First-principles data

Calculations on W₂SiP (P4mm) with r2SCAN+D3(BJ)-ATM yield a conventional cell volume (4 atoms) of 55.10 Å³.
With r2SCAN, we obtain for SrCd (Pm-3m) a conventional cell volume (2 atoms) of 65.95 Å³.
With r2SCAN, we obtain for SnPb3 (R3m) a conventional cell volume (hexagonal axes, Z = 6) of 967.6 Å³.
Calculations on ordered Mg₀.₅Zn₁.₅Pt (Cmmm) with PBEsol yield a cell volume of 191.2 Å³, a number of atoms in the cell of 12 and a volume per atom of 15.93 Å³.